Computed values

Compound & Symmetry & System & Theory & Result & measured \\
\hline
hexagonal CsCdBr$_3$ (caesium cadmium bromide) & P6$_3$/mmc & p-type carriers & r2SCAN+SOC & (PF/τ)_max (300 K) 14 ×10¹⁰ W/(m K² s); (PF/τ)_max (600 K) 25 ×10¹⁰ W/(m K² s); (PF/τ)_max (900 K) 30 ×10¹⁰ W/(m K² s) & - \\
PtCrSbO6 & P42nm & at 600 K & r2SCAN+U & phonon frequency below which 50% of the heat is carried for a grain size of 100 nm 109 cm-1; phonon frequency below which 90% of the heat is carried for a grain size of 100 nm 231 cm-1 & - \\
C8H10CdClN5O2S2 & P21, no. 4 & - & r2SCAN+rVV10 & bulk modulus K 20 GPa & - \\
tetragonal Li$_2$Na$_2$SSe & P4mm & - & DFT-HSE06 & theoretical lowest direct bandgap 3.730 eV & - \\
alpha-aluminum oxide & - & H interstitial paired with a Ge dopant on an Al site & PBE0 & charge-state transition level (+2/0) referenced to the VBM 4.96 eV; charge-state transition level (0/−1) referenced to the VBM 6.19 eV; charge-state transition level (−1/−2) referenced to the VBM 6.40 eV & - \\
trigonal Pu$_2$AcRb$_3$O$_9$ & P$\bar{3}$m1 & - & DFT-r2SCAN & m$_n$* parallel to the (001) plane 10 m₀ & - \\
trigonal In$_7$HfMg$_4$ & P$\bar{3}$m1 & - & DFT-r2SCAN & bandgap calculated with spin–orbit coupling (SOC) 0.00 eV & - \\
rutile hafnia & - & - & DFT-r2SCAN & degree of cancellation of the positive thermal expansivity contribution by negative-γ phonon modes at T = 300 K (r2SCAN meta-GGA) 27 %; fully quasi-harmonic mean linear thermal expansivity at T = 300 K computed with r2SCAN 2.8 ppm/K & HfO2 (phase not stated): linear thermal expansion coefficient 6.5 10⁻⁶/K (298 to 573 K, typical insulator ceramic) \\